crystal & functional & remark & result \\
\hline
amorphous 60Al$_2$O$_3$–32GeO$_2$–8ZrO$_2$ (mol%) & r2SCAN+rVV10 & a learned potential made the glass; this method failed its lab check; its conductivities tend to be low & harmonic (Allen-Feldman) thermal conductivity at 600 K 1.45 W/(m·K) \\
amorphous Sb$_{36}$As$_{14}$Se$_{50}$ & r2SCAN+rVV10 & a learned potential made the glass; this method failed its lab check; its conductivities tend to be low & harmonic (Allen-Feldman) thermal conductivity at 600 K 0.166 W/(m·K) \\
amorphous Zr55Ti45 oxide & r2SCAN+rVV10 & a learned potential made the glass; this method failed its lab check; its conductivities tend to be low & harmonic (Allen-Feldman) thermal conductivity at 600 K 1.29 W/(m·K) \\
amorphous Al79B21 oxide & r2SCAN+rVV10 & a learned potential made the glass; this method failed its lab check; its conductivities tend to be low & harmonic (Allen-Feldman) thermal conductivity at 100 K 0.503 W/(m·K); harmonic (Allen-Feldman) thermal conductivity at 150 K 0.793 W/(m·K); harmonic (Allen-Feldman) thermal conductivity at 200 K 1.02 W/(m·K); harmonic (Allen-Feldman) thermal conductivity at 250 K 1.19 W/(m·K); harmonic (Allen-Feldman) thermal conductivity at 400 K 1.47 W/(m·K); harmonic (Allen-Feldman) thermal conductivity at 500 K 1.57 W/(m·K) \\
amorphous 29.7La$_2$O$_3$–26.6Nb$_2$O$_5$–43.8HfO$_2$ (mol%) & r2SCAN+rVV10 & a learned potential made the glass; this method failed its lab check; its conductivities tend to be low & harmonic (Allen-Feldman) thermal conductivity at 100 K 0.386 W/(m·K); harmonic (Allen-Feldman) thermal conductivity at 150 K 0.518 W/(m·K); harmonic (Allen-Feldman) thermal conductivity at 200 K 0.616 W/(m·K); harmonic (Allen-Feldman) thermal conductivity at 250 K 0.685 W/(m·K); harmonic (Allen-Feldman) thermal conductivity at 400 K 0.797 W/(m·K); harmonic (Allen-Feldman) thermal conductivity at 500 K 0.832 W/(m·K) \\
amorphous Hf$_{0.7}$Si$_{0.3}$O$_{0.8}$N$_{0.8}$ & r2SCAN+rVV10 & a learned potential made the glass; this method failed its lab check; its conductivities tend to be low & harmonic (Allen-Feldman) thermal conductivity at 600 K 0.862 W/(m·K) \\
amorphous Si77La23 oxide & r2SCAN+rVV10 & a learned potential made the glass; this method failed its lab check; its conductivities tend to be low & harmonic (Allen-Feldman) thermal conductivity at 600 K 0.826 W/(m·K) \\
amorphous C$_{49}$N$_{28}$Si$_{23}$ (2.348 g/cc) & r2SCAN+rVV10 & a learned potential made the glass; the alloy has partly unmixed; this method failed its lab check; its conductivities tend to be low & harmonic (Allen-Feldman) thermal conductivity at 600 K 1.54 W/(m·K) \\
amorphous 50ZrO$_2$–40TiO$_2$–10BaO (mol%) & r2SCAN+rVV10 & a learned potential made the glass; this method failed its lab check; its conductivities tend to be low & harmonic (Allen-Feldman) thermal conductivity at 100 K 0.447 W/(m·K); harmonic (Allen-Feldman) thermal conductivity at 150 K 0.634 W/(m·K); harmonic (Allen-Feldman) thermal conductivity at 200 K 0.770 W/(m·K); harmonic (Allen-Feldman) thermal conductivity at 250 K 0.867 W/(m·K); harmonic (Allen-Feldman) thermal conductivity at 400 K 1.02 W/(m·K); harmonic (Allen-Feldman) thermal conductivity at 500 K 1.07 W/(m·K) \\
amorphous Al$_{0.6}$Si$_{0.4}$O$_{1.016}$N$_{0.456}$ & r2SCAN+rVV10 & a learned potential made the glass; this method failed its lab check; its conductivities tend to be low & harmonic (Allen-Feldman) thermal conductivity at 100 K 0.508 W/(m·K); harmonic (Allen-Feldman) thermal conductivity at 150 K 0.801 W/(m·K); harmonic (Allen-Feldman) thermal conductivity at 200 K 1.03 W/(m·K); harmonic (Allen-Feldman) thermal conductivity at 250 K 1.19 W/(m·K); harmonic (Allen-Feldman) thermal conductivity at 400 K 1.48 W/(m·K); harmonic (Allen-Feldman) thermal conductivity at 500 K 1.57 W/(m·K) \\
amorphous 81.8TiO$_2$–10.5Ta$_2$O$_5$–7.7BaO (mol%) & r2SCAN+rVV10 & a learned potential made the glass; this method failed its lab check; its conductivities tend to be low & harmonic (Allen-Feldman) thermal conductivity at 100 K 0.431 W/(m·K); harmonic (Allen-Feldman) thermal conductivity at 150 K 0.625 W/(m·K); harmonic (Allen-Feldman) thermal conductivity at 200 K 0.769 W/(m·K); harmonic (Allen-Feldman) thermal conductivity at 250 K 0.873 W/(m·K); harmonic (Allen-Feldman) thermal conductivity at 400 K 1.04 W/(m·K); harmonic (Allen-Feldman) thermal conductivity at 500 K 1.10 W/(m·K) \\
amorphous Ge$_{36}$Si$_{17}$Sb$_{16}$Te$_{31}$ & r2SCAN+rVV10 & a learned potential made the glass; this method failed its lab check; its conductivities tend to be low & harmonic (Allen-Feldman) thermal conductivity at 600 K 0.165 W/(m·K) \\